Calculated properties

AM05+U predicts that Sc2MnNbO7 [Cm] (remark: doubtful) has a me* of 5.61 m0.

DFT (r2SCAN) predicts that Cu2InAlO4 [P2/m] (+1% biaxial strain in the (100) plane, other dimensions held) has a me* of 0.55 m0.

r²SCAN+rVV10 predicts that Ba2CrSe4 [Pnma] has a me* of 1.60 m0.

DFT (r2SCAN) predicts that hexagonal strontium zinc oxysulfide [P6_3mc, #186] has a me* of 0.28 m0.

DFT (r2SCAN) gives monoclinic Cs5F6K [C2/m, #12] a me* of 0.45 m0.

PBEsol+D3(BJ) gives orthorhombic Mg3SeTe2 [Immm, #71] (remark: doubtful) a me* of 0.24 m0.

DFT (r2SCAN) gives benavidesite (MnPb4S14Sb6) a me* of 0.61 m0.

DFT (r2SCAN) gives orthorhombic tridymite (silicon dioxide) [C222_1, #20] a me* of 0.55 m0. Experiment gives SiO2 (amorphous) an electron mass of 0.5 m_e (film, tunnelling effective mass, thermally grown thin oxide, Fowler-Nordheim tunnelling).

r²SCAN+rVV10 predicts that hexagonal lead(II) selenide [P6_3/mmc, #194] has a me* of 0.27 m0. Experimentally, PbSe (Fm-3m) has an electron mass of 0.3 m_e (density-of-states).

r²SCAN+U+rVV10 gives hexagonal rubidium cobalt trichloride [P6_3/mmc, #194] a me* of 36.00 m0.

r²SCAN+rVV10 predicts that orthorhombic InLaMgSe3 [Cmcm, #63] has a me* of 0.72 m0.

DFT (PBEsol) gives tetragonal BaBi2Ca2OSr [I4mm, #107] (on the lattice of BaSrCa2Sb2O) a me* of 0.11 m0.